monoclinic Ag6Pt5 [C2/m] by r²SCAN → plasma frequency 5.09 eV, rms Fermi velocity 5.43 ×10⁵ m/s, resistivity times mean free path 12.1 ×10⁻¹⁶ Ω m², lowest plasma frequency 3.97 eV, highest plasma frequency 6.35 eV, resistivity times mean free path along best axis 8.47 ×10⁻¹⁶ Ω m²
orthorhombic MnU2C3 [Immm] by r²SCAN → plasma frequency 1.66 eV, rms Fermi velocity 1.55 ×10⁵ m/s, resistivity times mean free path 29.4 ×10⁻¹⁶ Ω m², lowest plasma frequency 0.88 eV, highest plasma frequency 2.54 eV, resistivity times mean free path along best axis 12.9 ×10⁻¹⁶ Ω m²
LaNi2GaP [P4/nmm] by r²SCAN → plasma frequency 4.32 eV, rms Fermi velocity 4.55 ×10⁵ m/s, resistivity times mean free path 12.7 ×10⁻¹⁶ Ω m², lowest plasma frequency 3.65 eV, highest plasma frequency 4.62 eV, resistivity times mean free path along best axis 11.1 ×10⁻¹⁶ Ω m²
rhombohedral CuPdMn2Sb2 [R3m] by r²SCAN → plasma frequency 4.46 eV, rms Fermi velocity 8.80 ×10⁵ m/s, resistivity times mean free path 22.7 ×10⁻¹⁶ Ω m², lowest plasma frequency 4.40 eV, highest plasma frequency 4.48 eV, resistivity times mean free path along best axis 22.0 ×10⁻¹⁶ Ω m²